1. ZrTe₃(001) grown on MgAl₂O₄(110): r²SCAN+rVV10 (remark: this method failed a lab check: work of separation) work of separation 0.425 J/m²
2. Ba₂PbB₆O₁₂ (R3̄, No. 148): r2SCAN theoretical band gap 4.5 eV